orthorhombic SrMgH₄ in No. 36; r²SCAN+rVV10; calculated density 2.62 g/cc; ΔE vs. competing phases -4 meV/atom; cohesive energy 2.69 eV/atom
HgV2O6 in C2/m; G₀W₀@r²SCAN (with r²SCAN's spin-orbit coupling added); calculated E_g^dir (G0W0+SOC) 3.56 eV; calculated minimum direct gap minus fundamental gap from G0W0 with spin-orbit coupling 0.20 eV